Computed values

formula  space group  system  method  distance of the one-shot GW band gap from 0.95 eV [eV]
rhombohedral Al2 Ga1 In1 Sb4  R3m  start: r²SCAN  derived from G₀W₀@r2SCAN  0.10